Calculated properties

crystal & space group & method & result \\
\hline
Rb4HCl2F & No. 10 & DFT-HSE06 & computed least direct gap 5.25 eV; computed band gap with spin-orbit coupling 5.04 eV \\
Co-Zn-In compound Co2ZnIn5 & No. 84 & DFT-r2SCAN & site moments (Co) 0.59 μB \\